With r2SCAN, we obtain for delafossite CuInO2 (+0.75% uniaxial strain along [11-20]) a lowest optical phonon at the zone centre (negative if imaginary) of 127.3 cm⁻¹.

Calculations on cubic Cu3Ir4O12 (Im-3) with r2SCAN (remark: the magnetic order is undecided) yield a largest atomic moment of 0.43 μB, a magnetisation of 0.30 T, a size of the spin polarisation at Fermi level of 10 % and a lead of parallel spins over the best other order of 0.0 meV per magnetic atom.

With r2SCAN, we obtain for Hf2TiAl3 (P63/mmc) an interband ε2 (0.5 eV) of 61, an interband ε2 (0.75 eV) of 40, an interband ε2 (1 eV) of 44, an interband ε2 (1.25 eV) of 34, an interband ε2 (1.5 eV) of 28 and an interband ε2 (2 eV) of 20.

Calculations on Li(Sr) in orthorhombic Sr7GeN6 (Pbcn) (site 8d at 0.04 0.24 0.52) with r2SCAN with HSE06 band edges (remark: further charges may be stable) yield an emission width at 300 K (electron capture at charge 0) of 0.38 eV.

With HSE06, we obtain for RbLaSe2 (P63/mmc) a calculated least direct gap of 3.39 eV, a calculated band gap with spin-orbit coupling of 2.91 eV and a calculated least direct gap with spin-orbit coupling of 3.24 eV.

With r2SCAN+U, we obtain for monoclinic NiFeV4O12 (C2) a nearest neighbours (V–O) of 1.64 Å, a nearest neighbours (Ni–O) of 2.02 Å and a nearest neighbours (Fe–O) of 2.04 Å.

Calculations on CaTiN2 (Pmmn) (at 600 K) with r2SCAN yield a lattice thermal conductivity (a) of 3.8 W/(m K), a lattice thermal conductivity (b) of 4.9 W/(m K) and a lattice thermal conductivity (c) of 3.8 W/(m K).

Calculations on clinoenstatite-type MgGeO3 with r2SCAN+rVV10 yield a lattice thermal conductivity along a at 300 K by the Boltzmann equation in r2SCAN of 12.07 W/(m K), a lattice thermal conductivity along b at 300 K by the Boltzmann equation in r2SCAN of 10.92 W/(m K), a lattice thermal conductivity along c at 300 K by the Boltzmann equation in r2SCAN of 18.07 W/(m K), a free path beyond which half of the heat is carried at 300 K by the Boltzmann equation in r2SCAN of 82.0 nm, a mean lattice thermal conductivity with one isotope of each element at 300 K by the Boltzmann equation in r2SCAN of 14.42 W/(m K) and a share of the heat-carrying phonons' scattering that is by four-phonon collisions at 300 K by the Boltzmann equation in r2SCAN of 3.1 %.

Calculations on monoclinic MgTeO4 (P21/c) with HSE06+D3 yield a formation energy of -1.72 eV per atom.

Calculations on rhombohedral ordered BaPd3Ga0.5Al0.5 (R-3m) with r2SCAN yield a quadrupole coupling size (Ga) of 52.9 MHz, a highest NQR line (Ga) of 26.5 MHz, a field gradient Vzz (Al) of 4.31 ×10²¹ V/m², a field gradient's asymmetry (Al) of 0.00, a quadrupole coupling size (Al) of 15.3 MHz and a highest NQR line (Al) of 4.58 MHz.

Calculations on LiBaUSe3 (P21/m) with r2SCAN+rVV10 yield an energy above hull of 23 meV/atom, a cohesive energy of 4.81 eV/atom, a density of 6.00 g/cm³ and a formation energy with spin-orbit coupling of -1.800 eV/atom.

With HSE06, we obtain for Mg2SiGeP2As2 (C2) a hole mass (harmonic mean over directions) of 0.300 m_e and an energy of mixing from MgSiPAs and MgGePAs in the I212121 structure of -0.214 meV/atom.

Calculations on tetragonal NaCd11 (I41/amd) with r2SCAN yield a net magnetic moment of 0.00 μB per atom.

With r2SCAN+rVV10 shifted to the HSE06 gap, we obtain for rhombohedral Cs2Rb2BeSb2 (R-3m) a calculated onset above band gap of 0.58 eV, an onset of direct absorption at 10 per μm of 2.35 eV, a direct absorption at 589 nm of 1.0 per μm and an efficiency of an ideal solar cell 0.5 μm thick by direct absorption of 15.2 %.

With r2SCAN, we obtain for orthorhombic Y3Ni2Zn9 (Immm) a net magnetic moment of 0.00 μB per atom.

Calculations on tetragonal BaNiCuSb2 (I-4m2) with r2SCAN yield a unscreened plasma energy of free electrons of 3.70 eV, a least unscreened plasma energy over polarisations of 3.12 eV, a lowest plasmon of 12.66 eV, a plasmonic quality −ε1/ε2 at 633 nm of 0.09, a sunlight absorbed by an opaque piece of 49 % and a daylight through a 10 nm film of 42 %.

With r2SCAN, we obtain for Pd2Ag5Au2 (P-1) a colour CIELAB (L*) of 81, a colour CIELAB (a*) of 2, a colour CIELAB (b*) of 6 and a colour CIELAB (C*) of 6.

Calculations on the (11-20) surface of Y3AlO6 (R-3) (ending in half a plane of O over Y, from the bulk band edges) with r2SCAN yield a surface ionization energy of 5.43 eV.

Calculations on Ti3Ta2Ge3 (P63/mcm) with r2SCAN yield a volume of 16.7 Å³ per atom.

With r2SCAN, we obtain for a (110)-oriented cubic Fe3Ge surface (Fm-3m) (8.0 Å film) a calculated band gap of 0.00 eV.

Calculations on tetragonal ZrTaCu2Ge4 (P4mm) with r2SCAN yield a mean Bader basin volume (Zr) of 14.0 Å³, a mean Bader basin volume (Ta) of 15.0 Å³, a mean Bader basin volume (Cu) of 12.4 Å³ and a mean Bader basin volume (Ge) of 18.0 Å³.

Calculations on orthorhombic ordered Ga0.25Al0.75N (Pmn21) with r2SCAN yield a mean phonon frequency (Ga) of 242 cm-1, a mean phonon frequency (Al) of 437 cm-1 and a mean phonon frequency (N) of 619 cm-1.

With r2SCAN+SOC, we obtain for hole-type charge carriers in triclinic BaCaAs2O7 (P-1) (remark: The holes are so heavy that they may hop rather than move in bands, which the calculation assumes) a highest power factor over relaxation time (300 K) of 7.3 ×10¹⁰ W/(m K² s), a highest power factor over relaxation time (600 K) of 8.0 ×10¹⁰ W/(m K² s) and a highest power factor over relaxation time (900 K) of 7.9 ×10¹⁰ W/(m K² s).

With r2SCAN+rVV10, we obtain for rhombohedral Tl3Sc3PaS8 (R-3m) (at 600 K) a frequency below which heat is carried (50%) of 68 cm-1 and a frequency below which heat is carried (90%) of 249 cm-1.